RbRhAs in #129 / r2SCAN+rVV10 / interband ε2 (3 eV) 6.1 / interband ε2 (5 eV) 3.0
BaSrIrO₄ in #107 / r2SCAN / interband ε2 (0.5 eV) 0.29 / interband ε2 (0.75 eV) 0.10 / interband ε2 (1 eV) 0.10 / interband ε2 (1.25 eV) 0.25 / interband ε2 (1.5 eV) 0.27 / interband ε2 (2 eV) 0.69
Mg₂Pd₃Hg in #65 / r2SCAN / interband ε2 (0.5 eV) 83 / interband ε2 (0.75 eV) 43 / interband ε2 (1 eV) 26 / interband ε2 (1.25 eV) 19 / interband ε2 (1.5 eV) 16 / interband ε2 (2 eV) 9.8
ordered Ta₀.₅Nb₂.₅Ir in #115 / r2SCAN / interband ε2 (0.5 eV) 78 / interband ε2 (0.75 eV) 73 / interband ε2 (1 eV) 65 / interband ε2 (1.25 eV) 44 / interband ε2 (1.5 eV) 42 / interband ε2 (2 eV) 37
Cu₂SF in #166 / r2SCAN / interband ε2 (3 eV) 2.2 / interband ε2 (5 eV) 3.2
Nb₃Rh₂Ir₃ in #47 / r2SCAN / interband ε2 (3 eV) 27 / interband ε2 (5 eV) 12
La2MgNi4Sn3 in P-4m2 / r2SCAN / interband ε2 (3 eV) 8.6 / interband ε2 (5 eV) 7.7
Ca₂AgAu₂ in #127 / r2SCAN / interband ε2 (0.5 eV) 24 / interband ε2 (0.75 eV) 28 / interband ε2 (1 eV) 35 / interband ε2 (1.25 eV) 37 / interband ε2 (1.5 eV) 25 / interband ε2 (2 eV) 11
Ag₃Zr₃S₈ in #166 / r2SCAN / interband ε2 (3 eV) 9.1 / interband ε2 (5 eV) 5.6
Y2Ga4Al3 in Cmce / r2SCAN / interband ε2 (0.5 eV) 110 / interband ε2 (0.75 eV) 64 / interband ε2 (1 eV) 45 / interband ε2 (1.25 eV) 44 / interband ε2 (1.5 eV) 40 / interband ε2 (2 eV) 31
Sc4Pd3 in R-3m / r2SCAN / interband ε2 (3 eV) 7.4 / interband ε2 (5 eV) 11
Co₂AlSi₂ in #164 / r2SCAN / interband ε2 (3 eV) 10 / interband ε2 (5 eV) 9.6